DFT results

Task: estimate the MACE-MPA-0+D3(BJ) (machine-learned potential) result for a two-dimensional (2D) nanosheet of Nb2SeS3Br4 (Cm, monoclinic) (3 layers).
Answer: cleavage energy 0.38 J/m2

Task: estimate the PET-OMAD-S+D3(BJ) (machine-learned potential) result for a two-dimensional (2D) nanosheet of ordered InSe0.5S0.5 (R3m, rhombohedral) (3 layers).
Answer: cleavage energy 0.51 J/m2

Q: What does rev-vdW-DF2 give for a two-dimensional (2D) nanosheet of GeGa2Te4 (R3m, rhombohedral) (1 layer) (remark: doubtful)?
A: The cleavage energy is 0.35 J/m2.

Task: estimate the PBE+D3(BJ) result for a two-dimensional (2D) nanosheet of PtS2 (P-3m1, trigonal) (3 layers).
Answer: cleavage energy 0.62 J/m2

Task: estimate the DFT (LDA) result for a two-dimensional (2D) nanosheet of hexagonal graphite (C) (4 layers).
Answer: cleavage energy 0.15 J/m2

Task: estimate the PBE+D3(BJ) result for a two-dimensional (2D) nanosheet of Bi3SbTe6 (Cm, monoclinic) (1 layer).
Answer: cleavage energy 0.45 J/m2

Q: What does r2SCAN+rVV10 give for a two-dimensional (2D) nanosheet of Nb2InScS4Se4 (Cm, monoclinic) (1 layer)?
A: The cleavage energy is 0.32 J/m2.

Q: What does PBE+D3(BJ) give for a sheet of Ga2TeSe (P3m1) (3 layers)?
A: The cleavage energy is 0.31 J/m2.